1. PdPt2Ag intermetallic in P4/mmm: DFT (r2SCAN) ΔEf -0.01 eV atom⁻¹
2. CoGa2 intermetallic in P4/mmm: DFT (r2SCAN) ΔEf -0.23 eV atom⁻¹
3. GaAlNP in Pmc21: DFT (PBEsol) ΔEf -0.61 eV atom⁻¹
4. K3LaNd2O6 (potassium lanthanum neodymium oxide) in C2/m: DFT (r2SCAN) ΔEf -2.84 eV atom⁻¹
5. Hf3Zr2MnGaSb2 in Amm2, spins ferromagnetic: DFT (r2SCAN) ΔEf -0.50 eV atom⁻¹
6. TaSi3C2Ge2 in P-4m2: PET-MAD-S 1.6 (machine-learned potential) ΔEf 0.12 eV atom⁻¹
7. Cd2Ga3P3Se2 in Cmc21, no spin: r2SCAN+rVV10 ΔEf -0.55 eV atom⁻¹
8. IrTaO5 in Cmmm: r2SCAN+rVV10 ΔEf -1.90 eV atom⁻¹